Calculations on VCo3Al2 (P4/mmm) with HSE06 (remark: doubtful: the cell isn't fully relaxed) yield a density of states within about 0.4 eV of the Fermi energy of 0.353 states/eV per atom, a spin polarization around the Fermi energy of 36.69 % and a maximum spin magnetic moment on a single atom of 1.514 μB. With r2SCAN with HSE06 band edges, we obtain for a F_Se center in Be1 Mg1 Se2 (I-42d) (Δμ at the growth limit of lowest defect ΔHf) a formation energy E_f of the defect with charge +1 for a Fermi level at the top of the valence band of -0.61 eV and a formation energy E_f of the defect with charge -1 for a Fermi level at the top of the valence band of 5.50 eV. With r2SCAN, we obtain for Am2 Li1 O3 (Immm) a λ_dip (reflectance) of 450 nm and a reflectance at the local minimum of the reflection spectrum of 11 %. With r2SCAN, we obtain for Ga2 Ni1 Pt1 Ti2 (P-6m2) a plasma frequency of 3.27 eV, a √⟨v_F²⟩ of 3.61 ×10⁵ m/s, a product of electrical resistivity ρ and carrier mean free path λ of 18.1 ×10⁻¹⁶ Ω m², a min. plasma freq. of 3.13 eV, a largest principal plasma frequency of 3.54 eV and a resistivity–mean free path product along the best axis of 14.7 ×10⁻¹⁶ Ω m². With r2SCAN, we obtain for Ni5 W1 Zn4 (P4/mmm) a Fermi-level DOS projected onto W 5d orbitals (per eV per W atom) of 0.79, a Fermi-level DOS projected onto Ni 3d orbitals (per eV per Ni atom) of 0.42 and a Fermi-level DOS projected onto Zn 3d orbitals (per eV per Zn atom) of 0.011. Calculations on Nb1 O6 Sr2 V1 (I4/m) with r2SCAN+U yield an rms thermal displacement of Sr atoms parallel to c at 298 K of 0.084 angstrom, a u_rms of Sr perpendicular to c at 298 K of 0.086 angstrom, an rms thermal displacement of Nb atoms parallel to c at 298 K of 0.054 angstrom, a u_rms of Nb perpendicular to c at 298 K of 0.054 angstrom, an rms thermal displacement of V atoms parallel to c at 298 K of 0.054 angstrom and a u_rms of V perpendicular to c at 298 K of 0.056 angstrom. With r2SCAN, we obtain for Mg3 Rh1 (P63cm) a N(EF) of 0.41 per eV per atom. Calculations on B2 Ga1 In3 Sb6 (P3m1) with PET-OMat-S+D3(BJ) (machine-learned potential) yield a lowest optical phonon frequency at Γ (imaginary shown as negative) of 12.41 cm^-1. With r2SCAN, we obtain for La2MnNi9 (P4/mmm) a distance between the nearest manganese and nickel atoms of 2.48 angstrom, a nearest-neighbour spacing d(Ni–Ni) of 2.48 angstrom and a distance between the nearest lanthanum and nickel atoms of 2.72 angstrom. Calculations on Na1 S1 Se1 Tl1 (I212121) with PET-OMAD-S (machine-learned potential) yield a frequency of the highest optical mode at Γ in the computed cell of 275.8 cm^-1. Calculations on F2 H1 Tl1 (R-3m) with PBEsol yield a static relative permittivity of 14.6. Calculations on XA-type Fe2CoSi ((001) in-plane biaxial strain of +0.75%) with PBEsol yield a density of states within about 0.2 eV of the Fermi energy of 0.415 states/eV per atom, an average Fermi velocity of 4.025 10⁵ m/s, a spin polarization around the Fermi energy of 45.99 %, a maximum spin magnetic moment on a single atom of 2.629 μB, an E_strain of 0.954 meV per atom and a mean in-plane stress (negative in compression) of 1.903 GPa. With r2SCAN+U, we obtain for Ba4 Co3 Nb1 O12 (P1) a K/G of 1.93, a P-wave velocity VP of 5.86 km/s, a shear wave velocity of 3.24 km/s, a mean sound velocity vm of 3.61 km/s, a θ_Debye of 459 K and a κ_min of 1.2 W/(m K). Calculations on O5 S1 Ti1 (C2/c) with r2SCAN yield a mh* (∥ b) of 4.5 m_e, an effective mass of holes in a direction inclined at 28° to [10−1] of 4.6 m_e and an effective mass of holes in a direction inclined at 5° to [101] of 22 m_e. With HSE06, we obtain for H1 Np1 S1 (P-6m2) a theoretical Eg^dir of 1.01 eV. With r2SCAN shifted to the HSE06 gap, we obtain for Ba1 F6 Pb2 (C2/m) a long-wavelength refractive index of 1.61, a high-frequency relative permittivity of 2.59, a RI at 589 nm of 1.63, a zero-frequency electronic birefringence Δn(0) of 0.023, a double refraction for 589 nm light of 0.024 and a Vd of 36. Calculations on a neutral V_Ni center in Ni3 Sn4 (R-3m) (6c position, (x, y, z) = (0, 0, 0.1), nickel-rich environment) with r2SCAN yield a formation energy of the unrelaxed defect of 1.11 eV and a change in total magnetic moment of 0.0 μB. With r2SCAN, we obtain for CaPd3Ga5 (Cmcm) a product of resistivity and electron mean free path along the least favourable axis of 38.2 ×10⁻¹⁶ Ω m². Calculations on a Sb_Se center in Mg2 P2 Se6 (R-3) with r2SCAN+rVV10 with HSE06 band edges yield a ZPL (e⁻ capture at q = 0) of 1.54 eV, a Franck–Condon shift for electron capture at charge 0 of 0.41 eV, an average phonon energy for electron capture in charge state 0 of 32 meV, a lower bound on the Huang–Rhys factor S for electron capture in charge state 0 of 13.0 and a photoluminescence peak energy for radiative recombination of a conduction-band electron with the defect in charge state 0 of 1.13 eV. With the study of a defect (r2SCAN+rVV10, against HSE06's band edges, with one trapped carrier's self-interaction removed), we obtain for a N_O center in O3 Sn1 Zr1 (P21/c) a defect formation energy E_f (EF at midgap, most favorable chemical potentials) of 1.54 eV. Calculations on C8H7BrO (Cc) with HSE06 yield a theoretical Eg^dir of 4.29 eV and a theoretical energy gap including spin-orbit interaction of 4.29 eV. With r2SCAN+rVV10, we obtain for C9H9N5O (P-1) an energy above the hull (EAH) of 243 meV per atom, a cohesive energy per atom of 4.94 eV/atom and a calculated density of 1.55 g/cm³. Calculations on melilite-type Ca2CoSi2O7 with r2SCAN+U yield an average Bader volume of Ca of 12.5 Å3, an average Bader volume of Co of 10.7 Å3, an average Bader volume of Si of 2.9 Å3 and an average Bader volume of O of 16.0 Å3. Calculations on Hg2PuO5 (C2/c) with r2SCAN yield a Pu local moment of 1.72 μB. With r2SCAN, we obtain for Ca1 Cu1 Li3 N2 (Imma) a magnitude of the Cu quadrupole coupling constant of 57.3 MHz and a highest pure quadrupole resonance frequency of copper of 28.7 MHz. Calculations on Ac1 Cs1 F6 H2 (C2/c) with r2SCAN shifted to the HSE06 gap yield a photon energy hν at the 1 per micron onset of direct absorption of 8.88 eV, a theoretical absorption onset relative to the band gap of 0.17 eV, a photon energy hν at the 10 per micron onset of direct absorption of 10.36 eV, an optical absorption coefficient for vertical transitions at a wavelength of 589 nm of 0.00 per μm and a limiting efficiency of a 0.5-micrometre-thick solar cell based on the direct absorption spectrum of 0.0 %. Calculations on Al1 In1 Zr6 (Pm-3) with r2SCAN yield an average Bader charge of Zr of 0.51 e, an average Bader charge of In of -1.62 e and an average Bader charge of Al of -1.42 e. With r2SCAN, we obtain for Sr2Ca(BO3)2 (C2/m) a distance between the nearest boron and oxygen atoms of 1.37 angstrom, a distance between the nearest calcium and oxygen atoms of 2.29 angstrom and a distance between the nearest strontium and oxygen atoms of 2.61 angstrom. With PBEsol, we obtain for Bi2 O8 Sb4 Se1 (P-1) a harmonic average of the effective mass of holes over crystal directions of 1.033 m_e, a G_Hill of 19.82 GPa, a VRH Young's modulus of 45.68 GPa, a Poisson's ratio (Voigt–Reuss–Hill average) of 0.152 and a polycrystalline longitudinal sound velocity of 2.687 km/s. With r2SCAN+rVV10, we obtain for K2 Ni1 S4 V1 (Fddd) a theoretical Eg^dir of 0.58 eV. Calculations on La2Pd2SiAs (P-6m2) with PBEsol yield a lowest optical phonon frequency at Γ (imaginary shown as negative) of 27.94 cm^-1, a basal-plane resistivity due to electron-phonon scattering at 300 K of 51.45 μΩ cm, a phonon-limited resistivity along the c axis at 300 K of 386.2 μΩ cm, an electron-phonon coupling parameter of 0.786 and an electronic MFP λe (T = 300 K) of 3.826 nm. Calculations on H-terminated diamond(111) covered by ZrW2 with r2SCAN with HSE06 band edges (remark: this method failed its lab check) yield an Ec − EF at the interface of 4.10 eV and an EF − Ev at the interface of 1.19 eV.